DFT results

PbBi$_2$Se$_4$ [R-3m, No. 166]
functional: r2SCAN+rVV10
hole mass (in the ab plane): 0.30 m_e
hole mass (along c): 0.80 m_e

FrBrCl$_3$ [P1, No. 1]
functional: r2SCAN+rVV10
hole mass (at 6° from the normal to the bc plane): 1.7 m_e
hole mass (at 5° from b): 8.4 m_e